Simulation summary

Compound  Symmetry  Method  Result
hexagonal close-packed Y  -  GGA-PBE  unit cell volume (2 atoms) 65.66 Å³
MoNiSi$_{2}$  P4/nmm  r²SCAN  volume of the unit cell 103.5 Å³; number of formula units Z 2; volume per atom 12.94 Å³
K$_{2}$SrZn$_{2}$Se$_{3}$S  Cm  SevenNet-0+D3(BJ) (machine-learned potential)  volume of the unit cell (Z = 2) 480.1 Å³
CdRe$_{2}$O$_{8}$  P$\bar{3}$m1  rev-vdW-DF2  cell volume (11 atoms) 192.8 Å³
PdCu$_{2}$Ag  P4/mmm  r²SCAN  unit cell volume 55.25 Å³; number of atoms in the cell 4; volume per atom 13.81 Å³
tetragonal WO$_{3}$  P4/ncc  PET-OMAD-S (machine-learned potential)  unit cell volume 218.6 Å³; number of atoms in the cell 16
RbLi₂InCl₆  R3̄, No. 148  r2SCAN+rVV10  unit-cell volume (hexagonal axes) 816.6 Å³; number of atoms in the cell 30
Hf$_{2}$PtAu  Cmmm  MACE-MPA-0 (machine-learned potential)  volume of the conventional unit cell (Z = 2) 152.5 Å³